Simulation summary

Ag2CeLaO2Te2 in P4mm
functional: DFT-r2SCAN
effective mass of electrons: 7.40 m_e